DFT results

r2SCAN+rVV10 run on USe2Cl in #63 finished: sizes of spin moments (with spin-orbit coupling, U) = 1.30 μB, sizes of spin moments (with spin-orbit coupling, Se) = 0.16 μB